Computed values

ferrous iodide (P-3m1) by rev-vdW-DF2 => unit-cell edge length a 3.963 Å, c lattice constant 6.647 Å [experiment: a = 4.04, c = 6.74 Å (CdI2 type)]
HfSn<sub>2</sub>Se<sub>5</sub>S (Cm) by MS-PBEl => hole effective mass m<sub>h</sub>* harmonically averaged over directions 0.374 m_0
wurtzite-stannite CdCu<sub>2</sub>SiS<sub>4</sub>, point defect Zn<sub>i</sub> by the study of a defect (r²SCAN, against HSE06's band edges) => mid-gap defect formation energy in the most favourable chemical-potential limit 2.62 eV, interstitial formation energy at mid-gap (elemental reference) 1.72 eV
NbCo<sub>2</sub>S<sub>3</sub> (P2<sub>1</sub>/m) by r²SCAN+rVV10 => nearest-neighbour bond length d(Co–S) 2.27 Å, nearest-neighbour bond length d(Nb–S) 2.38 Å
AlGa<sub>2</sub>Fe<sub>6</sub> (C2/m) by r2SCAN meta-GGA => density of electronic states at ε<sub>F</sub> 0.32 per eV per atom
Cs2S2 (Immm), holes by HSE06 + SOC => peak relaxation-time-normalized power factor at room temperature 4.9 ×10¹⁰ W/(m K² s), peak relaxation-time-normalized power factor at 600 K 12 ×10¹⁰ W/(m K² s), peak relaxation-time-normalized power factor at 900 K 17 ×10¹⁰ W/(m K² s)
CuLaO<sub>2</sub> (P6<sub>3</sub>/mmc), absolute temperature 600 K by r2SCAN meta-GGA => κ<sub>L</sub>,a 5.3 W/(m·K), lattice thermal conductivity along the b axis 5.3 W/(m·K), κ<sub>L</sub> along c 6.3 W/(m·K)
CaRhAl (Pnma) by r2SCAN meta-GGA => density of electronic states at ε<sub>F</sub> 0.48 per eV per atom
Ru<sub>5</sub>WHf<sub>2</sub>B<sub>2</sub> (P4/mbm) by r2SCAN meta-GGA => nearest-neighbour bond length d(Ru–B) 2.22 Å, nearest-neighbour bond length d(W–Ru) 2.63 Å, nearest-neighbour bond length d(Hf–B) 2.70 Å
In<sub>3</sub>LaS<sub>6</sub> (P2<sub>1</sub>/m) by r2SCAN meta-GGA => volume 22.6 Å3/atom
Pt<sub>2</sub>Sr<sub>3</sub>P<sub>4</sub> (C2/m) by r2SCAN meta-GGA => unscreened free-carrier plasma energy ħω_p 3.50 eV, smallest eigenvalue of the unscreened plasma frequency tensor 1.73 eV, lowest plasmon energy 14.89 eV, opaque-surface solar absorptance α<sub>sol</sub> 60 %, luminous transmittance of a 10 nm thick film 38 %, width of the hyperbolic region 0.37 eV
BaCuSi2P3 (P21/m), S on P's site, site 4f at 0.38 0.55 0.25, in the growth that favours it most by r²SCAN with HSE06 band edges (remark: further charges may be stable) => formation energy in the +1 charge state with the Fermi level at the valence band maximum 0.92 eV, formation energy in the -1 charge state with the Fermi level at the valence band maximum 2.88 eV
HfNp<sub>2</sub>Tl<sub>2</sub>S<sub>6</sub> (C2/m) by r²SCAN+rVV10 => V<sub>zz</sub>(Tl) -7.11 ×10²¹ V/m², EFG asymmetry parameter η at the Tl site 0.02, V<sub>zz</sub>(Hf) -1.42 ×10²¹ V/m², EFG asymmetry parameter η at the Hf site 0.28, unsigned quadrupole coupling constant (QCC) of Hf 116 MHz, highest NQR transition frequency for Hf 24.6 MHz
AlNiPdTi (F-43m) by HSE06 hybrid DFT => enthalpy of formation -0.73 eV/atom
CrFe2CoP2 (Pmc21) by r2SCAN meta-GGA => incompressibility 152 GPa
silver indium ditelluride (I-42d), point defect N<sub>Te</sub>, in the growth environment that most promotes this defect by r²SCAN+rVV10 with HSE06 band edges => formation energy in the 0 charge state with the Fermi level at the valence band maximum 3.58 eV, formation energy in the -1 charge state with the Fermi level at the valence band maximum 3.61 eV